DFT results

Task: estimate the r²SCAN result for La2RuRh3Ge4 in P-4m2.
Answer: second-order elastic constant C11 227 GPa, second-order elastic constant C12 96.3 GPa, second-order elastic constant C13 85.1 GPa, second-order elastic constant C33 168 GPa, second-order elastic constant C44 78.4 GPa and second-order elastic constant C66 97.8 GPa

Task: estimate the r²SCAN result for Sr2ScCrAsO3 in P4/nmm.
Answer: second-order elastic constant C11 151 GPa, second-order elastic constant C12 75.6 GPa, second-order elastic constant C13 58.8 GPa, second-order elastic constant C33 120 GPa, second-order elastic constant C44 56.0 GPa and second-order elastic constant C66 68.5 GPa

Q: What does r²SCAN+rVV10 give for Sn2TeSe3 in Pm?
A: The second-order elastic constant C11 is 26.0 GPa, the second-order elastic constant C12 is 13.4 GPa, the second-order elastic constant C13 is 13.5 GPa, the second-order elastic constant C22 is 100 GPa, the second-order elastic constant C23 is 28.6 GPa and the second-order elastic constant C33 is 101 GPa.

Task: estimate the r²SCAN+rVV10 result for AlOCl (aluminium oxychloride) in Pca21.
Answer: second-order elastic constant C11 85.9 GPa, second-order elastic constant C12 6.2 GPa, second-order elastic constant C13 20.8 GPa, second-order elastic constant C22 27.2 GPa, second-order elastic constant C23 6.8 GPa and second-order elastic constant C33 105 GPa